DFT results

With DFT (r2SCAN), we obtain for PaAl$_{3}$ (space group #221) a unit cell volume of 78.88 Å³ and a number of formula units Z of 1. With MACE-MPA-0 (machine-learned potential), we obtain for MgCd2Zn3O6 (space group P3m1) a conventional cell volume of 165.5 Å³, a number of formula units Z of 1 and a volume per atom of 13.80 Å³. With DFT (r2SCAN), we obtain for InAlNSb (space group #160) a cell volume (hexagonal axes) of 259.8 Å³, a number of formula units Z of 3 and a volume per atom of 21.65 Å³. Calculations on Th$_{2}$Mn$_{2}$In (space group #65) with DFT (r2SCAN) yield a volume of the unit cell of 243.8 Å³ and a number of atoms in the cell of 10. With DFT-PBEsol, we obtain for scandium(III) selenide (space group #167) a unit-cell volume (hexagonal axes) of 707.8 Å³ and a number of formula units Z of 6. Calculations on chalcopyrite magnesium germanium phosphide with DFT (LDA) yield a volume of the conventional unit cell of 343.5 Å³, a number of formula units Z of 4 and a volume per atom of 21.47 Å³. With SG4, we obtain for Cd3In3P3SeS2 (space group Cm) a cell volume V (24 atoms) of 613.7 Å³. With DFT (r2SCAN), we obtain for RhGeS (space group #14) a volume of the unit cell of 197.5 Å³ and a number of atoms in the cell of 12.